{"formula": "triclinic NaCeSn2Cl8", "sg": "P-1, no. 2", "xc": "r²SCAN+U", "occupation n_5d per Ce atom": 1.5, "occupation n_4f per Ce atom": 1.2, "occupied Ce 4f band center relative to the valence band maximum [eV]": -0.14, "occupation n_5s per Sn atom": 1.9, "occupied Sn 5s band center relative to the valence band maximum [eV]": -4.83, "occupation n_5p per Sn atom": 1.3}
{"formula": "hexagonal Hf4AlSnC2", "sg": "P-6m2, no. 187", "xc": "r²SCAN", "phonon energy at 50% accumulation of the 77 K electrical resistivity [meV]": 15}
{"formula": "cubic LiPdGa2", "sg": "Fm-3m, no. 225", "xc": "r²SCAN", "optical reflectivity R at 450 nm [%]": 59, "optical reflectivity R at 550 nm [%]": 54, "optical reflectivity R at 633 nm [%]": 52, "optical reflectivity R at 650 nm [%]": 54}
{"formula": "rhombohedral ordered BaSe0.5S0.5", "sg": "R-3m, no. 166", "xc": "r²SCAN+rVV10", "K/μ": 1.74, "longitudinal wave velocity [km s⁻¹]": 4.06, "vt [km s⁻¹]": 2.31, "average sound velocity [km s⁻¹]": 2.57, "θ_Debye [K]": 236, "theoretical minimum κL [W m⁻¹ K⁻¹]": 0.46}
{"formula": "monoclinic NaVSi2O6(11-1)", "sg": "C2/c, no. 15", "case": "outermost layer NaO, subsurface Si", "xc": "r²SCAN+U", "surface relaxation Δz of the outer Na atoms (relative to the slab center, outward positive) [Å]": 0.17, "surface relaxation Δz of the outer O atoms (relative to the slab center, outward positive) [Å]": -0.07}
{"formula": "A15 Nb3Sn(110)", "case": "outermost layer half a layer of Sn, subsurface Nb", "xc": "r²SCAN", "surface relaxation Δz of the outer Sn atoms (relative to the slab center, outward positive) [Å]": -0.04}
{"formula": "triclinic Lu7AgGe4O20", "sg": "P1, no. 1", "xc": "r²SCAN", "formation enthalpy [eV atom⁻¹]": -2.8}
{"formula": "tetragonal ZrPt3Si", "sg": "P4/nmm, no. 129", "xc": "r²SCAN", "formation enthalpy [eV atom⁻¹]": -0.9}
{"formula": "monoclinic HfZrI4Cl2", "sg": "C2, no. 5", "case": "(001) biaxial strain, ε = +2%", "xc": "r²SCAN+D3(BJ)", "remark": "doubtful: the gap is so narrow that the bands may be crossed or inverted", "theoretical direct gap Eg,dir [eV]": 0.222}
{"formula": "cubic CaLaAuIn", "sg": "F-43m, no. 216", "xc": "r²SCAN", "theoretical band gap with SOC [eV]": 0.00}
{"formula": "K2LaCl5", "sg": "Pnma", "xc": "r²SCAN+rVV10 and r²SCAN", "hole Fröhlich parameter αh": 8.91, "average LO phonon energy [meV]": 27}
{"formula": "Al5N3O3", "sg": "Pmm2", "xc": "HSE06", "lowest ω_opt(Γ) (< 0 if imaginary) [cm⁻¹]": 117.4}
{"formula": "tetragonal Cd3BeS4", "sg": "I-42m, no. 121", "case": "S_i", "xc": "HSE06", "(1+/2+) charge transition level above the VBM [eV]": 0.31, "(1+/2+) charge transition level below the CBM [eV]": 2.40, "(0/1+) charge transition level above the VBM [eV]": 0.61, "(0/1+) charge transition level below the CBM [eV]": 2.10}
{"formula": "rhombohedral ordered Si0.5Ge0.1Sn0.4", "sg": "R3m, no. 160", "case": "pressure: 2 GPa", "xc": "MACE-MPA-0 (machine-learned potential)", "lowest ω_opt(Γ) (< 0 if imaginary) [cm⁻¹]": 36.60}
{"formula": "monoclinic ZrO2", "sg": "P2_1/c, no. 14", "case": "Al_Zr–Ta_Zr center", "xc": "HSE06", "remark": "the host may rearrange around Al_Zr–Ta_Zr(+2)", "(1+/2+) charge transition level above the VBM [eV]": 0.37, "(1+/2+) charge transition level below the CBM [eV]": 4.84}
{"formula": "orthorhombic Y2Co3Ge5", "sg": "Ibam, no. 72", "xc": "r²SCAN", "modulus of rigidity [GPa]": 34, "E [GPa]": 93}
{"formula": "tetragonal Pb2AcBr2F5(001)", "sg": "P4/nmm, no. 129", "xc": "r²SCAN+rVV10", "specific surface energy [J m-2]": 0.2}
{"formula": "orthorhombic ZnVO3", "sg": "Cmcm, no. 63", "xc": "r²SCAN+U", "bulk elastic modulus [GPa]": 134}
{"formula": "cubic MoCo10B3", "sg": "Fm-3m, no. 225", "xc": "r²SCAN", "volume per atom [Å3/atom]": 10}
{"formula": "tetragonal GaMoO4", "sg": "I4_1md, no. 109", "xc": "GW (G0W0 from r²SCAN)", "theoretical min. direct gap [eV]": 2.10, "theoretical band gap with SOC [eV]": 1.88, "renormalisation factor Z at the valence-band maximum": 0.73, "quasiparticle renormalization factor Z at the CBM": 0.74}
{"formula": "NiGe(101) grown on TaSi2(10-11)", "xc": "r²SCAN+rVV10", "interface separation energy [J m-2]": 3.12, "minimum atom–atom distance between film and substrate [Å]": 2.13, "contact potential difference Φ(film) − Φ(substrate) [eV]": 0.02}
{"formula": "rhombohedral Sr2Pd3Bi", "sg": "R-3m, no. 166", "xc": "r²SCAN", "real relative permittivity (n² − k²) at 633 nm": -5.9, "optical dielectric constant (imaginary part, 633 nm)": 14}
{"formula": "Al3As2Sb", "sg": "P3m1", "case": "+2% biaxial strain in the (0001) plane, other dimensions held", "xc": "WC", "theoretical band gap [eV]": 0.5}
{"formula": "YBi2ScO6", "sg": "P1", "xc": "OFR2", "remark": "doubtful: it includes the strain energy of another functional's geometry", "formation energy referenced to the R-3 phases of Y3ScO6 and Bi3ScO6 [meV per atom]": 10.35}
{"formula": "triclinic Sc2Mn5", "sg": "P1, no. 1", "xc": "r²SCAN", "net spin moment [Bohr magnetons per atom]": 0.0}
{"formula": "trigonal Cd2HgSSe2", "sg": "P3m1, no. 156", "xc": "PBEsol", "Hill shear modulus [GPa]": 15.31, "Hill-averaged Young's modulus [GPa]": 41.99, "elastic stiffness constant C11 [GPa]": 79.78, "elastic stiffness constant C12 [GPa]": 43.89, "elastic stiffness constant C13 [GPa]": 39.12, "elastic stiffness constant C33 [GPa]": 85.58}
{"formula": "PbEr2Se4", "sg": "Pnma", "xc": "r²SCAN+rVV10", "minimum Er–Se interatomic distance [Å]": 2.77, "minimum Pb–Se interatomic distance [Å]": 3.06}
{"formula": "tetragonal Hf4PtPd", "sg": "P4/mmm, no. 123", "case": "+1.2% strain applied along the [001] axis", "xc": "PBEsol", "lowest ω_opt(Γ) (< 0 if imaginary) [cm⁻¹]": 62.17}
{"formula": "FePd5Zn4", "sg": "P4/mmm", "xc": "r²SCAN", "site-projected magnetic moment of Fe [Bohr magnetons]": 3.39}
{"formula": "tetragonal V2Te", "sg": "I4/mmm, no. 139", "xc": "TM", "volume per atom [Å3/atom]": 16}
{"formula": "gurimite (Ba3V2O8)", "xc": "strained cells' stresses (r²SCAN)", "longitudinal modulus used as AMSET input [GPa]": 126}
{"formula": "tetragonal LiCrH4", "sg": "I4_1/amd, no. 141", "xc": "r²SCAN", "μ_0M_s [T]": 0.83, "P(EF) [%]": -66}